Computed values

When Ce5P4S in Immm is calculated with r2SCAN, the states at the Fermi level is 0.52 per eV per atom.
When Y₅NiBi₂ in Pnma, No. 62 is calculated with r²SCAN+rVV10, the mean Bader basin volume (Y) is 19.7 Å³, the mean Bader basin volume (Ni) is 34.4 Å³ and the mean Bader basin volume (Bi) is 43.0 Å³.